Simulation summary

Q: What does rVV10 give for Kr [Fm-3m]?
A: The unit cell volume is 168.6 Å³ and the number of atoms in the cell is 4.

Q: What does OFR2 give for Zn3AsBr3 [Pm]?
A: The volume of the conventional unit cell is 185.8 Å³ and the number of atoms in the cell is 7.

Task: estimate the optB88-vdW result for barium zinc oxide [Cmcm].
Answer: volume of the unit cell 253.8 Å³, number of atoms in the cell 16 and volume per atom 15.86 Å³

Task: estimate the PET-OMat-S (machine-learned potential) result for BaSrNiVO6 [F-43m].
Answer: conventional cell volume (40 atoms) 503.3 Å³

Q: What does PET-OMAD-S (machine-learned potential) give for calcium wolframate [I41/a]?
A: The volume of the conventional unit cell (24 atoms) is 307.3 Å³.

Q: What does MACE-MPA-0 (machine-learned potential) give for LaRh2Si2 [Fmmm]?
A: The unit cell volume (20 atoms) is 356.3 Å³.

Task: estimate the GGA-PBEsol result for VNbS4 [Cmmm].
Answer: unit-cell volume 218.8 Å³, number of atoms in the cell 12 and volume per atom 18.23 Å³

Q: What does r²SCAN give for Au3Zn2 [Fdd2]?
A: The unit-cell volume (Z = 8) is 645.6 Å³.